First-principles data

- Al5Ga2IrO12 [#2]: HSE06 hybrid DFT magnetic moment 0.00 μB per formula unit